## antimony trioxide (Pccn, orthorhombic), H_i defect
HSE06 results
transition level above valence band (+1/-1): 2.34 eV
transition level below conduction band (+1/-1): 0.85 eV

## amorphous HfAl2O5, Zn on Al's site, mean over sites
r2SCAN results
remark: the same calculation in HSE06 failed its lab check; a learned potential made the glass
transition level above valence band (0/-1): 0.47 eV

## AgZnVO4 (I-4, tetragonal), H_i defect
HSE06 results
transition level above valence band (+1/0): 2.34 eV
transition level below conduction band (+1/0): 1.43 eV

## Cu2MgSnSe4 (I-4), Al on Mg's site
r²SCAN with HSE06 band edges results
transition level above valence band (+1/0): 0.96 eV
transition level below conduction band (+1/0): 0.01 eV

## Sc4C3 (I-43d, cubic), Sc_i defect
r²SCAN with HSE06 band edges results
remark: further charges may be stable
transition level above valence band (+3/+2): 0.19 eV
transition level below conduction band (+3/+2): 0.82 eV
transition level above valence band (+2/+1): 0.41 eV
transition level below conduction band (+2/+1): 0.60 eV
transition level above valence band (+1/0): 0.90 eV
transition level below conduction band (+1/0): 0.11 eV

## ordered Mg0.25Cd0.25Zn0.5Te (I-42m, tetragonal), Co_Mg defect
r²SCAN+rVV10 with HSE06 band edges results
remark: further charges may be stable
transition level above valence band (0/-1): 1.62 eV
transition level below conduction band (0/-1): 0.62 eV

## KBOF2 (P21/c, monoclinic), O_F defect, site 4e at 0.42 0.17 0.68
HSE06 results
remark: further charges may be stable
transition level above valence band (+1/0): 0.14 eV
transition level below conduction band (+1/0): 7.97 eV
transition level above valence band (0/-1): 3.26 eV
transition level below conduction band (0/-1): 4.85 eV

## silver hexaselenohypodiphosphate (P212121, orthorhombic), O_Se defect, site 4a at 0.24 0.2 0.79
HSE06 results
transition level above valence band (0/-2): 1.49 eV
transition level below conduction band (0/-2): 0.38 eV

## LiNb3O8 (Cmcm), Mg on Li's site
HSE06 results
remark: further charges may be stable
transition level above valence band (+1/0): 4.08 eV
transition level below conduction band (+1/0): 0.07 eV

## antifluorite dicalcium germanide, N_Ge defect
r²SCAN with HSE06 band edges results
transition level above valence band (+1/0): 1.01 eV
transition level below conduction band (+1/0): 0.02 eV

## stannite Ag2CdSnS4, V_S defect
r²SCAN+rVV10 with HSE06 band edges results
transition level above valence band (+2/0): 0.28 eV
transition level below conduction band (+2/0): 1.03 eV

## YSc3O6 (Ia-3, cubic), Mg_Y defect
HSE06 results
remark: further charges may be stable
transition level above valence band (+2/+1): 0.38 eV
transition level below conduction band (+2/+1): 5.05 eV
transition level above valence band (+1/-1): 0.74 eV
transition level below conduction band (+1/-1): 4.69 eV